First-principles data

We ran DFT-r2SCAN on orthorhombic Cs$_{2}$CoMn$_{2}$S$_{4}$ [C222, #21] and found that its calculated minimum vertical gap between the valence and conduction bands is 1.22 eV.